First-principles data

Task: estimate the r2SCAN result for tetragonal La-Y-Cd-Zn compound LaYCdZn (P4mm).
Answer: unit cell volume 104.8 Å³ and number of atoms in the cell 4